According to r2SCAN, CaGa on amorphous SiO2 (remark: a learned potential made the glass) has an effective work function (EWF) of 3.030 eV, a work function of the separated electrode of 2.637 eV and a work of adhesion Wad for rigid separation of 2.372 J/m^2.

At the r2SCAN level, GdCuTeS (P2₁/c) shows a first-neighbor distance r(Cu–S) of 2.28 Å, a first-neighbor distance r(Cu–Te) of 2.60 Å and a first-neighbor distance r(Gd–S) of 2.79 Å.